According to r2SCAN, Al8 Ru1 in I4/mmm, No. 139 (remark: elastically unstable) has a ρ of 3.84 g/cm3.
At the r2SCAN level, Ce1 F6 Pb1 in P2/c, No. 13 shows an energy above the ground-state hull of 0.0 meV/atom, a cohesive energy of 4.99 eV per atom, a ρ of 6.31 g/cm3 and a formation energy with SOC of -3.433 eV per atom.
According to r2SCAN, Ge6 Lu1 Mn6 in P6/mmm, No. 191 has a formation energy from the elements of -0.3 eV per atom.
According to r2SCAN, Ba4 In2 Mg3 in C2/m, No. 12 has a rigidity modulus of 10.0 GPa, an elastic modulus of 25.1 GPa, a Poisson's ratio (μ) of 0.26, a ρ of 4.02 g/cm3, a K of 16.3 GPa and an elastic anisotropy index Aᵁ of 1.1.
At the r2SCAN level, Fe1 Ta1 Y1 in P4/nmm, No. 129 shows a NN Ta–Fe separation of 2.51 angstrom and a NN Y–Fe separation of 2.83 angstrom.
At the PET-MAD-S 1.6 (machine-learned potential) level, As2 Na4 Zn1 in R-3m, No. 166 ((0001) plane strained biaxially by -2.4%) shows a V/N of 25 Å^3/atom.
According to r2SCAN, TiTa6Mo2 in C2/m has an occupation n_3d per Ti atom of 2.8, a centre of gravity of the occupied Ti 3d states with respect to the Fermi energy of -1.31 eV, an occupation n_5d per Ta atom of 4.0, a centre of gravity of the occupied Ta 5d states with respect to the Fermi energy of -1.90 eV, an occupation n_4d per Mo atom of 5.4 and a centre of gravity of the occupied Mo 4d states with respect to the Fermi energy of -1.92 eV.
At the r2SCAN with HSE06 band edges level, a V(Ba) center in Ba1 O3 Sr2 in P-3m1, No. 164 (remark: further charges may be stable) shows a spectral width of the emission at room temperature (e⁻ capture, initial q = -1) of 0.54 eV.
At the PBEsol level, Ba1 La1 Na1 S3 in Cmcm, No. 63 shows a calculated bandgap energy of 1.9 eV.
At the r2SCAN level, Al2 Cu1 Ga1 La1 in Imm2, No. 44 shows an unscreened plasma energy of the conduction electrons of 4.46 eV, a minimum unscreened plasma energy over polarizations of 3.92 eV, a lowest bulk plasmon energy of 13.38 eV, a plasmonic figure of merit −ε′/ε″ at 633 nm of 0.05, a solar absorptance of an opaque sample of 40 % and a luminous transmittance T_lum for a 10 nm thin film of 19 %.
According to r2SCAN+rVV10, P63/mmc Sr(10-11) on Fm-3m CaO(100) (remark: this method failed a lab check: work of separation) has a work of separation W_sep of 0.435 J m⁻².
At the r2SCAN level, O2 Zr1 in Pbca, No. 61 shows an electron effective mass m* of 1.00 m_e.
At the r2SCAN level, BaAgZn2 in Cmcm shows a Drude plasma energy ħΩ_p of 3.96 eV, a Fermi velocity v_F (rms) of 5.43 ×10⁵ m/s, a bulk resistivity × electron mean free path of 19.1 ×10⁻¹⁶ Ω m², a lowest plasma frequency ω_p of 2.65 eV, a plasma frequency along the direction where it is highest of 4.65 eV and a ρλ product along the best axis of 13.6 ×10⁻¹⁶ Ω m².
According to r2SCAN+SOC, the (100) surface plane of Ge2 Hf1 Ta2 Ti1 in I4mm, No. 107 (thickness t = 7.6 Å) has a workfunction of 4.2 eV.
At the r2SCAN+rVV10 level, YIn3Cl6 in P21/c shows a ⟨V_Bader⟩(Y) of 13.8 Å³, a ⟨V_Bader⟩(In) of 30.0 Å³ and a ⟨V_Bader⟩(Cl) of 32.2 Å³.
At the r2SCAN level, Cu1 Pd3 Sr2 in P63/mmc, No. 194 shows an electric field gradient V_zz at Sr of -0.59 ×10²¹ V/m², an asymmetry parameter η of the Sr EFG tensor of 0.00, a magnitude of the Sr quadrupole coupling constant of 4.34 MHz, a highest nuclear quadrupole resonance frequency of strontium of 0.724 MHz, an electric field gradient V_zz at Pd of -11.7 ×10²¹ V/m² and an asymmetry parameter η of the Pd EFG tensor of 0.09.
At the r2SCAN level, La2RhPtIn4 in Amm2 shows an unscreened plasma energy of the conduction electrons of 3.36 eV, a minimum unscreened plasma energy over polarizations of 3.21 eV, a lowest bulk plasmon energy of 12.44 eV, a solar absorptance of an opaque sample of 45 %, a luminous transmittance T_lum for a 10 nm thin film of 22 % and a width of the photon-energy range with hyperbolic dispersion of 0.00 eV.
According to TASK, CuPt-ordered In0.5Ga0.5P ((10-10) plane strained biaxially by +2%) has a calculated bandgap energy of 1.5 eV. Experiment gives unstrained In0.5Ga0.5P (CuPt-ordered, R3m) a band gap of 1.85 eV (298 K, ordered alloy, smallest gap observed).
At the r2SCAN+rVV10 level, fluorite-type NiSi2 (111)/cubic C (111), coincidence cell 2 shows a minimum interfacial distance of 1.92 angstrom.
According to PBEsol, for the best-conducting or the mean polarisation, S5 Sc4 Si1 Y2 in C2/m, No. 12 (wavelength: 555, thickness: 200) (remark: above a zero of ε1 at 1.67 eV that is too damped to count) has a lowest plasmon energy (best-conducting or mean polarization) of 17.91 eV.
At the r2SCAN level, O3 Si1 Zn1 in Ibam, No. 72 (remark: elastically unstable) shows a C11 of 113 GPa, a C12 of 26.6 GPa, a C13 of 25.9 GPa, a C22 of 31.5 GPa, a C23 of 28.2 GPa and a C33 of 240 GPa.
According to HSE06 + spin-orbit coupling, mobile electrons in Ba3 O8 P2 in R-3m, No. 166 has a Seebeck coefficient at room temperature and a carrier concentration of 1e+18 cm⁻³ of -619 μV/K, a Seebeck coefficient at room temperature and a carrier concentration of 1e+19 cm⁻³ of -421 μV/K, a Seebeck coefficient at room temperature and a carrier concentration of 1e+20 cm⁻³ of -225 μV/K and a Seebeck coefficient at room temperature and a carrier concentration of 1e+21 cm⁻³ of -70 μV/K.
According to r2SCAN, ordered Zr0.2Ti0.8Ru in P4/mmm, No. 123 has a rigidity modulus of 107 GPa, an elastic modulus of 276 GPa, a Poisson's ratio (μ) of 0.29, a ρ of 8.73 g/cm3, a K of 220 GPa and an elastic anisotropy index Aᵁ of 0.44.
According to r2SCAN, Ag1 Ca1 O4 V1 in P21/m, No. 11 has an electric field gradient V_zz at V of -4.05 ×10²¹ V/m², an asymmetry parameter η of the V EFG tensor of 0.27, a magnitude of the V quadrupole coupling constant of 5.09 MHz and a highest nuclear quadrupole resonance frequency of vanadium of 1.08 MHz.